First-principles data

We ran r²SCAN+rVV10 on cubic Cs2NaNbBr6 [Fm-3m] and found that its total magnetic moment per atom is 0.00 μ_B/atom.

We ran r²SCAN+rVV10 on C15H9ClO2 [P-1] and found that its average partial charge on carbon by Bader partitioning is 0.13 e, its average partial charge on hydrogen by Bader partitioning is 0.08 e, its average partial charge on oxygen by Bader partitioning is -1.20 e and its average partial charge on chlorine by Bader partitioning is -0.27 e.